Al₃GeSc₂ (R-3m, No. 166) was studied in r2SCAN meta-GGA, where its unscreened plasma energy of free electrons equals 3.22 eV, its least unscreened plasma energy over polarisations equals 3.04 eV, its lowest plasmon equals 15.67 eV, its sunlight absorbed by an opaque piece equals 40 %, its daylight through a 10 nm film equals 14 % and its width of hyperbolic range equals 0.00 eV.
Within r2SCAN meta-GGA, AgAu₈Cu₂ (Cmmm, No. 65) is found to have a field gradient Vzz (Cu) of -0.87 ×10²¹ V/m², a field gradient's asymmetry (Cu) of 0.36, a quadrupole coupling size (Cu) of 4.65 MHz and a highest NQR line (Cu) of 2.38 MHz.